{"compound": "Ag3Se2", "space_group": "C2/m", "method": "r2SCAN", "bare plasma frequency ω_pl [eV]": 2.89, "RMS Fermi velocity [×10⁵ m/s]": 3.21, "product of resistivity and mean free path [×10⁻¹⁶ Ω m²]": 20.8, "minimum plasma frequency [eV]": 2.70, "highest plasma frequency ω_p in any direction [eV]": 3.06, "product of resistivity and electron mean free path along the most favourable axis [×10⁻¹⁶ Ω m²]": 19.2}
{"compound": "Sc5TeSe5", "space_group": "C2/m", "method": "r2SCAN", "bare plasma frequency ω_pl [eV]": 3.41, "RMS Fermi velocity [×10⁵ m/s]": 4.68, "product of resistivity and mean free path [×10⁻¹⁶ Ω m²]": 20.8, "minimum plasma frequency [eV]": 2.84, "highest plasma frequency ω_p in any direction [eV]": 3.94, "product of resistivity and electron mean free path along the most favourable axis [×10⁻¹⁶ Ω m²]": 17.1}
{"compound": "PdAgSn", "space_group": "P4/nmm", "method": "r2SCAN", "bare plasma frequency ω_pl [eV]": 6.88, "RMS Fermi velocity [×10⁵ m/s]": 9.78, "product of resistivity and mean free path [×10⁻¹⁶ Ω m²]": 10.6, "minimum plasma frequency [eV]": 6.24, "highest plasma frequency ω_p in any direction [eV]": 7.18, "product of resistivity and electron mean free path along the most favourable axis [×10⁻¹⁶ Ω m²]": 9.83}
{"compound": "CaPtSn3", "space_group": "I4mm", "method": "r2SCAN", "bare plasma frequency ω_pl [eV]": 3.94, "RMS Fermi velocity [×10⁵ m/s]": 7.26, "product of resistivity and mean free path [×10⁻¹⁶ Ω m²]": 24.5, "minimum plasma frequency [eV]": 3.80, "highest plasma frequency ω_p in any direction [eV]": 4.02, "product of resistivity and electron mean free path along the most favourable axis [×10⁻¹⁶ Ω m²]": 23.6}
{"compound": "Ru2TaSi", "space_group": "I4/mmm", "method": "r2SCAN", "bare plasma frequency ω_pl [eV]": 4.43, "RMS Fermi velocity [×10⁵ m/s]": 5.39, "product of resistivity and mean free path [×10⁻¹⁶ Ω m²]": 13.6, "minimum plasma frequency [eV]": 2.45, "highest plasma frequency ω_p in any direction [eV]": 6.86, "product of resistivity and electron mean free path along the most favourable axis [×10⁻¹⁶ Ω m²]": 5.59}
{"compound": "CaRh2As2", "space_group": "I4/mmm", "method": "r2SCAN", "bare plasma frequency ω_pl [eV]": 3.05, "RMS Fermi velocity [×10⁵ m/s]": 3.66, "product of resistivity and mean free path [×10⁻¹⁶ Ω m²]": 21.6, "minimum plasma frequency [eV]": 2.63, "highest plasma frequency ω_p in any direction [eV]": 3.74, "product of resistivity and electron mean free path along the most favourable axis [×10⁻¹⁶ Ω m²]": 18.0}
{"compound": "Sn4As2P", "space_group": "I-42m", "method": "r2SCAN+rVV10", "bare plasma frequency ω_pl [eV]": 3.38, "RMS Fermi velocity [×10⁵ m/s]": 4.70, "product of resistivity and mean free path [×10⁻¹⁶ Ω m²]": 23.0, "minimum plasma frequency [eV]": 3.24, "highest plasma frequency ω_p in any direction [eV]": 3.65, "product of resistivity and electron mean free path along the most favourable axis [×10⁻¹⁶ Ω m²]": 22.4}
{"compound": "Y2PdZn3Ga4", "space_group": "P-4m2", "method": "r2SCAN", "bare plasma frequency ω_pl [eV]": 5.16, "RMS Fermi velocity [×10⁵ m/s]": 6.99, "product of resistivity and mean free path [×10⁻¹⁶ Ω m²]": 13.9, "minimum plasma frequency [eV]": 4.90, "highest plasma frequency ω_p in any direction [eV]": 5.29, "product of resistivity and electron mean free path along the most favourable axis [×10⁻¹⁶ Ω m²]": 13.3}
{"compound": "Cs2Ce2CrSe6", "space_group": "C2/m", "method": "r2SCAN+rVV10", "bare plasma frequency ω_pl [eV]": 0.13, "RMS Fermi velocity [×10⁵ m/s]": 0.13, "product of resistivity and mean free path [×10⁻¹⁶ Ω m²]": 364, "minimum plasma frequency [eV]": 0.01, "highest plasma frequency ω_p in any direction [eV]": 0.17, "product of resistivity and electron mean free path along the most favourable axis [×10⁻¹⁶ Ω m²]": 229}
{"compound": "Cu5Au4Zn2", "space_group": "P2/m", "method": "r2SCAN", "bare plasma frequency ω_pl [eV]": 6.53, "RMS Fermi velocity [×10⁵ m/s]": 9.13, "product of resistivity and mean free path [×10⁻¹⁶ Ω m²]": 11.2, "minimum plasma frequency [eV]": 6.28, "highest plasma frequency ω_p in any direction [eV]": 6.90, "product of resistivity and electron mean free path along the most favourable axis [×10⁻¹⁶ Ω m²]": 10.4}
{"compound": "BiIr4S8", "space_group": "C2/m", "method": "r2SCAN", "bare plasma frequency ω_pl [eV]": 1.74, "RMS Fermi velocity [×10⁵ m/s]": 7.68, "product of resistivity and mean free path [×10⁻¹⁶ Ω m²]": 126, "minimum plasma frequency [eV]": 0.16, "highest plasma frequency ω_p in any direction [eV]": 2.94, "product of resistivity and electron mean free path along the most favourable axis [×10⁻¹⁶ Ω m²]": 44.0}
{"compound": "UFe2Ni", "space_group": "P4/mmm", "method": "r2SCAN", "bare plasma frequency ω_pl [eV]": 4.45, "RMS Fermi velocity [×10⁵ m/s]": 3.50, "product of resistivity and mean free path [×10⁻¹⁶ Ω m²]": 11.0, "minimum plasma frequency [eV]": 4.15, "highest plasma frequency ω_p in any direction [eV]": 4.59, "product of resistivity and electron mean free path along the most favourable axis [×10⁻¹⁶ Ω m²]": 10.3}
{"compound": "Sr5Cu3", "space_group": "I4/mcm", "method": "r2SCAN", "bare plasma frequency ω_pl [eV]": 2.07, "RMS Fermi velocity [×10⁵ m/s]": 3.18, "product of resistivity and mean free path [×10⁻¹⁶ Ω m²]": 38.8, "minimum plasma frequency [eV]": 2.02, "highest plasma frequency ω_p in any direction [eV]": 2.10, "product of resistivity and electron mean free path along the most favourable axis [×10⁻¹⁶ Ω m²]": 37.8}
{"compound": "TiP4", "space_group": "C2/c", "method": "r2SCAN", "bare plasma frequency ω_pl [eV]": 2.02, "RMS Fermi velocity [×10⁵ m/s]": 2.84, "product of resistivity and mean free path [×10⁻¹⁶ Ω m²]": 37.2, "minimum plasma frequency [eV]": 1.19, "highest plasma frequency ω_p in any direction [eV]": 2.78, "product of resistivity and electron mean free path along the most favourable axis [×10⁻¹⁶ Ω m²]": 22.0}
{"compound": "Ca3Pt8Ag", "space_group": "R3m", "method": "r2SCAN", "bare plasma frequency ω_pl [eV]": 4.42, "RMS Fermi velocity [×10⁵ m/s]": 4.91, "product of resistivity and mean free path [×10⁻¹⁶ Ω m²]": 13.6, "minimum plasma frequency [eV]": 4.40, "highest plasma frequency ω_p in any direction [eV]": 4.45, "product of resistivity and electron mean free path along the most favourable axis [×10⁻¹⁶ Ω m²]": 12.9}
{"compound": "Al2SiO", "space_group": "I-42d", "method": "r2SCAN", "bare plasma frequency ω_pl [eV]": 1.24, "RMS Fermi velocity [×10⁵ m/s]": 4.07, "product of resistivity and mean free path [×10⁻¹⁶ Ω m²]": 137, "minimum plasma frequency [eV]": 1.14, "highest plasma frequency ω_p in any direction [eV]": 1.29, "product of resistivity and electron mean free path along the most favourable axis [×10⁻¹⁶ Ω m²]": 125}
{"compound": "Sc4SnSbN2", "space_group": "P-6m2", "method": "r2SCAN", "bare plasma frequency ω_pl [eV]": 4.22, "RMS Fermi velocity [×10⁵ m/s]": 4.62, "product of resistivity and mean free path [×10⁻¹⁶ Ω m²]": 14.4, "minimum plasma frequency [eV]": 2.13, "highest plasma frequency ω_p in any direction [eV]": 4.95, "product of resistivity and electron mean free path along the most favourable axis [×10⁻¹⁶ Ω m²]": 11.0}
{"compound": "Hf4Mo2C3As3", "space_group": "C2/c", "method": "r2SCAN", "bare plasma frequency ω_pl [eV]": 2.52, "RMS Fermi velocity [×10⁵ m/s]": 3.66, "product of resistivity and mean free path [×10⁻¹⁶ Ω m²]": 29.9, "minimum plasma frequency [eV]": 2.32, "highest plasma frequency ω_p in any direction [eV]": 2.67, "product of resistivity and electron mean free path along the most favourable axis [×10⁻¹⁶ Ω m²]": 26.8}
{"compound": "TbCoC2", "space_group": "Amm2", "method": "r2SCAN", "bare plasma frequency ω_pl [eV]": 2.17, "RMS Fermi velocity [×10⁵ m/s]": 2.58, "product of resistivity and mean free path [×10⁻¹⁶ Ω m²]": 28.8, "minimum plasma frequency [eV]": 2.06, "highest plasma frequency ω_p in any direction [eV]": 2.34, "product of resistivity and electron mean free path along the most favourable axis [×10⁻¹⁶ Ω m²]": 22.8}
{"compound": "ScTi2Al", "space_group": "Cmcm", "method": "r2SCAN", "bare plasma frequency ω_pl [eV]": 1.69, "RMS Fermi velocity [×10⁵ m/s]": 1.68, "product of resistivity and mean free path [×10⁻¹⁶ Ω m²]": 31.4, "minimum plasma frequency [eV]": 1.62, "highest plasma frequency ω_p in any direction [eV]": 1.76, "product of resistivity and electron mean free path along the most favourable axis [×10⁻¹⁶ Ω m²]": 29.8}
{"compound": "BaCu6Al12", "space_group": "R-3m", "method": "r2SCAN", "bare plasma frequency ω_pl [eV]": 3.29, "RMS Fermi velocity [×10⁵ m/s]": 5.01, "product of resistivity and mean free path [×10⁻¹⁶ Ω m²]": 26.0, "minimum plasma frequency [eV]": 3.22, "highest plasma frequency ω_p in any direction [eV]": 3.32, "product of resistivity and electron mean free path along the most favourable axis [×10⁻¹⁶ Ω m²]": 25.4}
{"compound": "Hf2Rh3Pd3", "space_group": "Pmmm", "method": "r2SCAN", "bare plasma frequency ω_pl [eV]": 4.55, "RMS Fermi velocity [×10⁵ m/s]": 4.04, "product of resistivity and mean free path [×10⁻¹⁶ Ω m²]": 10.8, "minimum plasma frequency [eV]": 4.01, "highest plasma frequency ω_p in any direction [eV]": 5.00, "product of resistivity and electron mean free path along the most favourable axis [×10⁻¹⁶ Ω m²]": 8.70}
{"compound": "Zr6CBi", "space_group": "R-3", "method": "r2SCAN", "bare plasma frequency ω_pl [eV]": 2.28, "RMS Fermi velocity [×10⁵ m/s]": 3.25, "product of resistivity and mean free path [×10⁻¹⁶ Ω m²]": 32.4, "minimum plasma frequency [eV]": 2.17, "highest plasma frequency ω_p in any direction [eV]": 2.48, "product of resistivity and electron mean free path along the most favourable axis [×10⁻¹⁶ Ω m²]": 27.0}
{"compound": "Cs2Co3RhF12", "space_group": "C2/m", "method": "r2SCAN+U", "bare plasma frequency ω_pl [eV]": 0.71, "RMS Fermi velocity [×10⁵ m/s]": 0.76, "product of resistivity and mean free path [×10⁻¹⁶ Ω m²]": 78.5, "minimum plasma frequency [eV]": 0.32, "highest plasma frequency ω_p in any direction [eV]": 0.96, "product of resistivity and electron mean free path along the most favourable axis [×10⁻¹⁶ Ω m²]": 44.7}
{"compound": "Sc3Bi2Sb", "space_group": "Immm", "method": "r2SCAN+rVV10", "bare plasma frequency ω_pl [eV]": 2.60, "RMS Fermi velocity [×10⁵ m/s]": 6.70, "product of resistivity and mean free path [×10⁻¹⁶ Ω m²]": 49.8, "minimum plasma frequency [eV]": 2.57, "highest plasma frequency ω_p in any direction [eV]": 2.63, "product of resistivity and electron mean free path along the most favourable axis [×10⁻¹⁶ Ω m²]": 49.1}
{"compound": "RaCe2Mn2O7", "space_group": "I4/mmm", "method": "r2SCAN+U", "bare plasma frequency ω_pl [eV]": 1.55, "RMS Fermi velocity [×10⁵ m/s]": 2.38, "product of resistivity and mean free path [×10⁻¹⁶ Ω m²]": 61.8, "minimum plasma frequency [eV]": 0.60, "highest plasma frequency ω_p in any direction [eV]": 1.85, "product of resistivity and electron mean free path along the most favourable axis [×10⁻¹⁶ Ω m²]": 47.2}
{"compound": "Ba2AuGaN", "space_group": "P21/m", "method": "r2SCAN+rVV10", "bare plasma frequency ω_pl [eV]": 2.66, "RMS Fermi velocity [×10⁵ m/s]": 4.32, "product of resistivity and mean free path [×10⁻¹⁶ Ω m²]": 33.7, "minimum plasma frequency [eV]": 1.27, "highest plasma frequency ω_p in any direction [eV]": 3.77, "product of resistivity and electron mean free path along the most favourable axis [×10⁻¹⁶ Ω m²]": 20.6}
{"compound": "TaWB3", "space_group": "Cmcm", "method": "r2SCAN", "bare plasma frequency ω_pl [eV]": 5.66, "RMS Fermi velocity [×10⁵ m/s]": 6.64, "product of resistivity and mean free path [×10⁻¹⁶ Ω m²]": 10.8, "minimum plasma frequency [eV]": 3.81, "highest plasma frequency ω_p in any direction [eV]": 6.54, "product of resistivity and electron mean free path along the most favourable axis [×10⁻¹⁶ Ω m²]": 8.30}
{"compound": "BaPtGe", "space_group": "P213", "method": "r2SCAN", "bare plasma frequency ω_pl [eV]": 2.49, "RMS Fermi velocity [×10⁵ m/s]": 5.53, "product of resistivity and mean free path [×10⁻¹⁶ Ω m²]": 44.4}
{"compound": "Ca3AgIn", "space_group": "Cmcm", "method": "r2SCAN", "bare plasma frequency ω_pl [eV]": 3.98, "RMS Fermi velocity [×10⁵ m/s]": 5.22, "product of resistivity and mean free path [×10⁻¹⁶ Ω m²]": 17.4, "minimum plasma frequency [eV]": 3.32, "highest plasma frequency ω_p in any direction [eV]": 4.43, "product of resistivity and electron mean free path along the most favourable axis [×10⁻¹⁶ Ω m²]": 14.6}
{"compound": "HfAgIn", "space_group": "Cmcm", "method": "r2SCAN", "bare plasma frequency ω_pl [eV]": 3.83, "RMS Fermi velocity [×10⁵ m/s]": 5.51, "product of resistivity and mean free path [×10⁻¹⁶ Ω m²]": 19.5, "minimum plasma frequency [eV]": 2.66, "highest plasma frequency ω_p in any direction [eV]": 4.76, "product of resistivity and electron mean free path along the most favourable axis [×10⁻¹⁶ Ω m²]": 13.3}
{"compound": "Sc2CoRu", "space_group": "Fm-3m", "method": "r2SCAN", "bare plasma frequency ω_pl [eV]": 3.91, "RMS Fermi velocity [×10⁵ m/s]": 3.57, "product of resistivity and mean free path [×10⁻¹⁶ Ω m²]": 12.5}